formula & space group & system & method & result & measured \\
\hline
MgBr2 & P-3m1 & - & r²SCAN+rVV10 & density 3.85 g/cm³; energy above competing phases -929 meV/atom; cohesive energy 3.30 eV/atom & density 3.72 g/cm³ (298 K), cohesive energy 3.12 eV per atom (heats of formation) \\
Hf₂ZrC₃ & I4/mmm & - & rSCAN & volume 12.6 Å³ per atom & - \\
indium(III) bromide (InBr₃) & C2/m & 2D form, 2 layers thick & PBE+D3(BJ) & cleavage energy 0.19 J/m² & - \\
InAl₃P₄ & I4̄2m & - & DFT (PBEsol) & volume 21.5 Å³ per atom & - \\